Simulation summary

* Hf₆MnRu₅ (Immm, #71): r²SCAN unit cell volume (Z = 2) 399.8 Å³, volume per atom 16.66 Å³
* Pb₂AlSbO₆ (P4/mmm, #123): AM05 cell volume (10 atoms) 121.4 Å³